Calculated properties

Compound  Space group  Functional  Cell volume V [Å³]  Number of formula units Z
AlIn2Y3N6  #99  DFT-r2SCAN  158.3  1